Calculated properties

We ran r2SCAN+U on rhombohedral Ti2NiMgO6 [R3, no. 146] (absolute temperature 600 K) and found that its lattice heat conductivity is 5.2 W/(m K), its lattice thermal conductivity κ_l in the absence of isotopic disorder is 5.3 W/(m K), its polycrystalline lattice thermal conductivity (100 nm grain size) is 4.0 W/(m K), its lattice contribution to the thermal diffusivity is 1.4 mm²/s, its heat capacity at constant volume (C_v) is 3.74 MJ/(m³ K) and its heat-capacity-weighted anharmonic linewidth-to-frequency ratio in percent is 4.5.

When rhombohedral MgS [R3m, no. 160] (absolute temperature 600 K) is calculated with r2SCAN meta-GGA, the κ_ph ∥ a is 14 W/(m K), the κ_lat (b axis) is 14 W/(m K) and the c-axis phonon thermal conductivity k_ph is 12 W/(m K).

When olivine FePO4 [Pnma] (at 300 K) is calculated with r2SCAN+U, the lattice heat conductivity is 8.3 W/(m K), the lattice thermal conductivity κ_l in the absence of isotopic disorder is 8.3 W/(m K), the polycrystalline lattice thermal conductivity (100 nm grain size) is 5.1 W/(m K), the lattice contribution to the thermal diffusivity is 3.5 mm²/s, the heat capacity at constant volume (C_v) is 2.36 MJ/(m³ K) and the heat-capacity-weighted anharmonic linewidth-to-frequency ratio in percent is 1.7.

We ran r2SCAN meta-GGA on orthorhombic HfCuYS4 [Imma, no. 74] (absolute temperature 300 K) and found that its κ_ph ∥ a is 3.0 W/(m K), its κ_lat (b axis) is 2.1 W/(m K) and its c-axis phonon thermal conductivity k_ph is 2.2 W/(m K).

When tetragonal CaNa2P4O12 [P4/nbm, no. 125] (absolute temperature 600 K) is calculated with r2SCAN meta-GGA, the lattice heat conductivity is 1.7 W/(m K), the lattice thermal conductivity κ_l in the absence of isotopic disorder is 1.7 W/(m K), the polycrystalline lattice thermal conductivity (100 nm grain size) is 1.6 W/(m K), the lattice contribution to the thermal diffusivity is 0.58 mm²/s, the heat capacity at constant volume (C_v) is 2.93 MJ/(m³ K) and the heat-capacity-weighted anharmonic linewidth-to-frequency ratio in percent is 5.8.

When tetragonal SnZn2S4 [I-42m, no. 121] (absolute temperature 600 K) is calculated with r2SCAN meta-GGA, the κ_ph ∥ a is 3.8 W/(m K), the κ_lat (b axis) is 3.8 W/(m K) and the c-axis phonon thermal conductivity k_ph is 5.9 W/(m K).

We ran r2SCAN meta-GGA on tetragonal MgBaAsF [P4/nmm, no. 129] (absolute temperature 600 K) and found that its lattice heat conductivity is 2.5 W/(m K), its lattice thermal conductivity κ_l in the absence of isotopic disorder is 2.5 W/(m K), its polycrystalline lattice thermal conductivity (100 nm grain size) is 1.9 W/(m K), its lattice contribution to the thermal diffusivity is 1.4 mm²/s, its heat capacity at constant volume (C_v) is 1.75 MJ/(m³ K) and its heat-capacity-weighted anharmonic linewidth-to-frequency ratio in percent is 3.5.

When orthorhombic Zn3HgO4 [Pmn21, no. 31] (absolute temperature 300 K) is calculated with r2SCAN meta-GGA, the κ_ph ∥ a is 4.8 W/(m K), the κ_lat (b axis) is 3.6 W/(m K) and the c-axis phonon thermal conductivity k_ph is 5.5 W/(m K).

We ran r2SCAN+rVV10 on orthorhombic BPS4 [I222, no. 23] (absolute temperature 600 K) and found that its lattice heat conductivity is 4.9 W/(m K), its lattice thermal conductivity κ_l in the absence of isotopic disorder is 5.0 W/(m K), its polycrystalline lattice thermal conductivity (100 nm grain size) is 4.1 W/(m K), its lattice contribution to the thermal diffusivity is 2.8 mm²/s, its heat capacity at constant volume (C_v) is 1.77 MJ/(m³ K) and its heat-capacity-weighted anharmonic linewidth-to-frequency ratio in percent is 4.5.

When monoclinic SnHfSe4 [C2/m, no. 12] (absolute temperature 300 K) is calculated with r2SCAN+rVV10, the κ_ph ∥ a is 1.0 W/(m K), the κ_lat (b axis) is 4.9 W/(m K) and the c-axis phonon thermal conductivity k_ph is 2.8 W/(m K).